Calculated properties

When Sr7Ga16PoTe16Se16 (P1, no. 1) is calculated with HSEsol, the density is 5.28 g/cc and the formation energy with respect to competing phases is 42 meV/atom. When the 237Np Mössbauer spectrum of Li2MgNpS4 (P2/m, no. 10) is calculated with DFT-r2SCAN, the Np Mössbauer isomer shift with respect to NpAl2 is -5 mm/s. When ordered Sn0.5Si0.5O2 (I41/a, no. 88) is calculated with DFT-r2SCAN, the volume is 10 Å^3/atom. When a C_{O} center in Ca3WO6 (R-3, no. 148) (18f lattice site located at 0.03, 0.19, 0.4) is calculated with r2SCAN with HSE06 band edges (remark: further charges may be stable), the (−/2−) double acceptor level above the valence band is 3.44 eV and the (−/2−) double acceptor level below the conduction band is 1.44 eV. We ran DFT-r2SCAN on Sc2RuC2 (P4/mbm, no. 127) and found that its bare conduction-electron plasma energy E_p is 3.90 eV, its smallest principal value of unscreened ħω_p is 2.57 eV, its lowest-energy plasmon is 13.75 eV, its total solar absorptance of an opaque surface is 49 %, its visible light transmittance of a 10 nm film is 29 % and its hyperbolic spectral bandwidth Δ(ħω) is 0.12 eV. We ran r2SCAN + SOC on holes in MgPtF6 (R-3, no. 148) (remark: The holes are so heavy that they may hop rather than move in bands, which the calculation assumes) and found that its S (300 K, doping 1e+18 cm⁻³) is 846 μV/K, its S (300 K, doping 1e+19 cm⁻³) is 648 μV/K, its S (300 K, doping 1e+20 cm⁻³) is 449 μV/K and its S (300 K, doping 1e+21 cm⁻³) is 248 μV/K. We ran DFT-r2SCAN on ScTi2Ni9 (P4/mmm) and found that its d_NN(Ti–Ni) is 2.49 angstrom, its Ni–Ni nearest-neighbor distance is 2.51 angstrom and its d_NN(Sc–Ni) is 2.55 angstrom. When AlIn2Sb3 (Imm2) is calculated with DFT-r2SCAN (remark: doubtful: it includes the strain energy of another functional's geometry), the ΔH_f is 0.0 eV per atom.